Al3Ga8Mg3 in Immm, #71 was studied in r2SCAN, where its formation enthalpy equals 0.0 eV/atom. Within r2SCAN, Rh3Sr2Sb4 in Fmmm, #69 is found to have a formation enthalpy of -0.7 eV/atom. Zn4Pd2La3Ca in C2, #5 was studied in r2SCAN, where its formation enthalpy equals -0.5 eV/atom. Within r2SCAN, Mo4W2Nb2Ta in C2/m, #12 is found to have a formation enthalpy of -0.1 eV/atom.